First-principles data

Within DFT-LDA, Hg4Se3Te [Amm2, orthorhombic] is found to have a conventional cell volume of 472.2 Å³ and a number of formula units Z of 2.
Ba28In24OSe19 [Cm, monoclinic] was studied in r2SCAN+rVV10, where its unit cell volume equals 4863 Å³, its number of formula units Z equals 2 and its volume per atom equals 33.77 Å³.
Sr3PbSb2O [I4mm, tetragonal] was studied in DFT (PBEsol), where its unit cell volume (Z = 2) equals 404.3 Å³.
ordered Mo0.5W0.5Au4 [Cmmm, orthorhombic] was studied in PET-MAD-S 1.6 (machine-learned potential), where its volume of the unit cell (20 atoms) equals 345.1 Å³.
sodium manganese chloride (NaMnCl3) [Pnma, orthorhombic] was studied in DFT (r2SCAN), where its unit cell volume (Z = 4) equals 434.6 Å³.
Yb2O2Se [P-3m1] was studied in DFT (r2SCAN), where its conventional cell volume equals 80.79 Å³ and its number of atoms in the cell equals 5.
strontium phosphide (SrP) [Fm-3m, cubic] was studied in DFT (PBEsol), where its volume of the conventional unit cell equals 229.0 Å³ and its number of atoms in the cell equals 8.
Ni5AuGa4 intermetallic [P4/mmm, tetragonal] was studied in DFT (r2SCAN), where its unit cell volume (10 atoms) equals 123.1 Å³ and its volume per atom equals 12.31 Å³.